(101) CoIn₂ surface (I4/mcm), 10.5 Å slab
functional: PBEsol
remark: doubtful: the cells may differ in a second way, such as a distortion that only some of them made, so their differences needn't come from the stated change
surface energy: 0.99 J/m²

(10-11) Bi₆IrO₁₂ surface (R-3), terminated by half a plane of BiO over half a plane of O, half a plane of O, half a plane of BiO and BiO
functional: r²SCAN
surface energy: 0.56 J/m²

(010) Sc₄NS surface (C2/m), 8.4 Å slab
functional: r²SCAN
surface energy: 1.55 J/m²

(001) NbCo surface (Pnma), 7.5 Å slab
functional: LDA
remark: doubtful: it includes the strain energy of another functional's geometry
surface energy: 2.87 J/m²

(001) SrAl₂SiO₃N₂ surface (P2₁2₁2₁), terminated by O over SrAlO
functional: r²SCAN
surface energy: 1.48 J/m²

(110) TiOsIr₂ surface (P4/mmm)
functional: r²SCAN
surface energy: 2.92 J/m²

(111) ScAuGe surface (F-43m)
functional: r²SCAN
remark: may be polar
surface energy: 1.42 J/m²

(110) alpha-Na₂UO₄ surface
functional: r²SCAN
surface energy: 0.49 J/m²

(11-20) CuBiS₂ surface (R-3m), 4.2 Å slab
functional: r²SCAN
surface energy: 0.17 J/m²

(011) Hf₁₀Ga₃Sb₃ surface (Fmm2)
functional: r²SCAN
surface energy: 1.71 J/m²

(110) Ti₂Ni₂Ga surface (P4₂/mnm), nonmagnetic calculation
functional: r²SCAN
surface energy: 2.17 J/m²

(100) ordered Rb₀.₈K₀.₂I surface (I4/mmm), 10.2 Å slab
functional: r2SCAN+SOC
remark: doubtful: it includes the strain energy of another functional's geometry
surface energy: 0.18 J/m²

BaPbSi2O6 (Cmcm), (130) surface
functional: r²SCAN
surface energy: 0.83 J/m²

(102) tetragonal spinel CuRh₂O₄ surface
functional: r²SCAN
surface energy: 1.48 J/m²

(10-14) Sc₃Hf₂B₄N₃ surface (P6₃mc)
functional: r²SCAN
surface energy: 2.91 J/m²

Ca5Pt3 (I4/mcm), (112) surface
functional: r²SCAN
surface energy: 0.75 J/m²